First-principles data

At the r2SCAN meta-GGA level, Mo$_2$PtTa$_3$ (space group P4/mmm, no. 123) shows a states at Fermi level with spin-orbit coupling of 0.59 per eV per atom.
At the HISS level, CaP$_4$ (010) (space group P2$_1$/c, no. 14) (7.7 Å film) shows a surface ionization energy of 4.92 eV.
According to r2SCAN meta-GGA, Ce$_2$MgNi$_2$ (space group P4/mbm, no. 127) has an absorption of a small sphere in water (400 to 700 nm) of 14 μm²/μm³ and an absorption of a small sphere in water (700 to 1350 nm) of 5.2 μm²/μm³.
According to r2SCAN meta-GGA, orthorhombic TmCoC₂ (space group Amm2) has an elastic constant (C44) of 154 GPa, an elastic constant (C55) of 90.0 GPa and an elastic constant (C66) of 90.5 GPa.
At the r2SCAN meta-GGA level, D019 Fe$_3$Ge (10$\bar{1}$0) (space group P6$_3$/mmc, no. 194) (top layer FeGe, then 2 Fe) shows a surface energy of 1.47 J/m2.
At the N12 level, AuPt (space group Pmma, no. 51) shows a density of states within about 0.2 eV of the Fermi level of 0.742 states/eV per atom and a mean Fermi velocity of 4.569 10⁵ m/s.
At the r2SCAN meta-GGA level, Ge$_3$O$_{25}$P$_6$Si$_2$ (space group P$\bar{3}$1c, no. 163) (at 600 K) shows a lattice thermal conductivity (a) of 1.8 W/(m K), a lattice thermal conductivity (b) of 1.8 W/(m K) and a lattice thermal conductivity (c) of 1.9 W/(m K).
At the MACE-MPA-0 (machine-learned potential) level, N$_4$TaTiV$_2$ (space group Pmm2, no. 25) shows a formation energy of -1.09 eV/atom.
At the r2SCAN meta-GGA level, L12 Pd$_3$Ti (space group Pm$\bar{3}$m, no. 221) (at 600 K) shows a cubic forces at classical thermal displacements percent of harmonic of 24, a four phonon percent of heat carrying phonons scattering of 16 and a tunnelling percent of conductivity of 7.
At the HSE06 hybrid DFT level, Li$_2$STe$_3$Tl$_2$ (space group C2, no. 5) (-0.5% biaxial strain in the (001) plane) shows a longest distance from Tl to its first shell of neighbours of 2.851 Å and a strain normal to the (001) plane of 0.531 %.
According to r2SCAN+rVV10, hexagonal CeYH₂I₄ (space group P6̄m2) has a formation energy of -1.40 eV/atom.
At the r2SCAN+rVV10 level, Sr(001) on a Ti-terminated Ti$_2$AlN(0001) substrate shows a work of separation of 1.87 J/m², a work of adhesion (at most twice the metal's surface energy) of 0.84 J/m², a contact angle of 0 degrees and a spacing of 2.94 Å.
According to r2SCAN meta-GGA, IO$_6$PdRb (space group P312, no. 149) has a nearest neighbours (I–O) of 1.90 Å, a nearest neighbours (Pd–O) of 2.00 Å and a nearest neighbours (Rb–O) of 2.87 Å.
At the r2SCAN+U+rVV10 level, hohmannite (Fe$_2$O(SO$_4$)$_2$·8H$_2$O) shows an effective density of valence states at 300 K of 8.3e+20 per cm³, a distance to the next valence band of its spin of 0.00 eV and a distance to the valence top of the other spin of 0.05 eV.
According to r2SCAN meta-GGA, Cs$_2$Pb$_3$ (space group C2/c, no. 15) has an energy above hull of 40 meV/atom, a cohesive energy of 2.29 eV/atom, a density of 6.38 g/cm³ and a formation energy with spin-orbit coupling of -0.368 eV/atom.
At the r2SCAN+rVV10 level, Bi$_2$Ge$_2$Te$_5$ (space group R3m, no. 160) (at 600 K) shows a cubic forces at classical thermal displacements percent of harmonic of 29, a four phonon percent of heat carrying phonons scattering of 17 and a tunnelling percent of conductivity of 17.